crystal; space group; functional; absorption of a small sphere in water (400 to 700 nm) [μm²/μm³]; absorption of a small sphere in water (700 to 1350 nm) [μm²/μm³]
Sr-Cu-Ag compound Sr₃Cu₂Ag₄; C2/m, No. 12; r2SCAN; 30; 9.3
HfMo; Imma; r2SCAN; 10; 5.8
Ni-Al compound Ni₂Al₉; P2₁/c, No. 14; r2SCAN; 7.5; 2.6
Ir-Au-Zn compound Ir₅AuZn₆; Immm, No. 71; r2SCAN; 18; 6.7
LaAg2In2; I4/mmm; r2SCAN; 25; 6.7
Ti2MoSn; P4/mmm; r2SCAN; 9.3; 3.5
Pd-Sn-Bi compound Pd₈Sn₂Bi; C2/m, No. 12; r2SCAN; 20; 5.6
cesium indium chloride (Cs₃In₂Cl₇); I4/mmm, No. 139; r2SCAN+rVV10; 0.42; 26
Sr-Au-Ga compound SrAu₄Ga; Cmcm, No. 63; r2SCAN; 25; 3.2
Mg2ZnAl2; C2/c; r2SCAN; 6.8; 2.0
Ca-La-Mg-Au compound CaLaMg₂Au₄; P4/mmm, No. 123; r2SCAN; 37; 3.1
Cu2Cd Laves phase; P63/mmc; r2SCAN; 21; 1.5
Ta4Nb; I4/m; r2SCAN; 18; 3.8
Y-Mg-Ir compound YMg₃Ir; P2₁/m, No. 11; r2SCAN; 21; 4.6
SrSnSb; P4/nmm; r2SCAN+rVV10; 21; 7.5
K-Au-Sn compound KAu₄Sn₆; Fddd, No. 70; r2SCAN; 14; 3.8